r2SCAN meta-GGA gives MnVRb2F6 in Fm-3m, cubic a total magnetic moment per formula unit of 2.0 μB.
r2SCAN meta-GGA gives MnP-type nickel germanide a total magnetic moment per formula unit of 0.00 μB.
r2SCAN+rVV10 gives Ni2BiKO4 in P4/mmm, tetragonal a total magnetic moment per formula unit of 0.00 μB.
r2SCAN meta-GGA predicts that NiFeGaO4 in Imma has a total magnetic moment per formula unit of 3.00 μB.
r2SCAN meta-GGA gives hexagonal strontium cobaltite a total magnetic moment per formula unit of 1.0 μB.
r2SCAN+rVV10 predicts that TaOICl in C2/m, monoclinic has a total magnetic moment per formula unit of 0.00 μB.
r2SCAN meta-GGA gives ZrBe2Ba2O6 in C2/m, monoclinic a total magnetic moment per formula unit of 0.00 μB.
DFT (PBE) gives europium digermanide in P-3m1, trigonal (remark: other calculations of this phase find no net moment) a total magnetic moment per formula unit of 6.91 μB.